Calculated properties

With MACE-MPA-0 (machine-learned potential), we obtain for Mg1 O16 P4 Sn2 Zn1 (No. 12) a cell volume V (48 atoms) of 584.4 Å³. Calculations on Ba1 La1 O6 Sn2 (No. 225) with OFR2 yield a volume of the unit cell of 578.3 Å³ and a number of formula units Z of 4. With PBEsol, we obtain for TaGe2 (P6222) a unit-cell volume (9 atoms) of 142.6 Å³. With r²SCANh, we obtain for CaSn(BO3)2 (R-3) a cell volume (hexagonal axes) of 328.2 Å³ and a number of formula units Z of 3. With r2SCAN, we obtain for Bi3 La2 Pt1 Rh4 (No. 115) a volume of the conventional unit cell (Z = 1) of 221.6 Å³. Calculations on Co2 Hf3 Ru1 (No. 123) with r2SCAN yield a unit-cell volume (Z = 1) of 97.56 Å³. Calculations on Ni4 Sr3 Zn4 (No. 217) with r2SCAN yield a unit-cell volume of 425.9 Å³ and a number of atoms in the cell of 22. Calculations on B1 Li1 Ni1 (No. 180) with PBE yield a volume of the conventional unit cell of 178.4 Å³ and a number of atoms in the cell of 18. Calculations on C4 O1 V4 W1 (No. 166) with HSE06 yield a conventional cell volume (hexagonal axes) of 274.1 Å³ and a number of atoms in the cell of 30. With r²SCAN+rVV10, we obtain for Hf4SiTe5 (C2/m) a volume of the conventional unit cell of 528.8 Å³ and a number of formula units Z of 2. With r2SCAN, we obtain for Cu1 Tb1 Zn2 (No. 63) a volume of the conventional unit cell of 276.0 Å³ and a number of formula units Z of 4. Calculations on Co5 Mg2 Ru3 Zr6 (No. 6) with r2SCAN yield a conventional cell volume (Z = 1) of 257.5 Å³ and a volume per atom of 16.09 Å³. With r²SCAN+rVV10, we obtain for double perovskite barium lutetium tantalate a unit cell volume (Z = 4) of 583.9 Å³. With r2SCAN, we obtain for In3Al4SbAs6 (Cm) a volume of the unit cell of 725.3 Å³, a number of atoms in the cell of 28 and a volume per atom of 25.90 Å³. With HSE06, we obtain for La2 Ni1 Sb1 (No. 62) a unit cell volume of 442.6 Å³ and a number of formula units Z of 4. Calculations on silver nickelate (No. 11) with r2SCAN yield a conventional cell volume (Z = 4) of 183.4 Å³.